Simulation summary

## CrO3 (#2)
r²SCAN+rVV10 results
maximum magnetic moment on an individual atom: 0.73 μB
Js: 0.00 T
E(lowest non-FM order) − E(FM): -20.2 meV per magnetic atom

## CdO (#225)
PBE+D3(BJ) results
remark: doubtful
electronic density of states near the Fermi level (within about 0.4 eV): 0.047 states/eV per atom

## Li6TiSi2O9 (#36)
an optimally tuned hybrid results
calculated band-gap energy: 7.0 eV

## Fe2CoPd (P4/mmm)
PET-OMat-S (machine-learned potential) results
c44: 90.04 GPa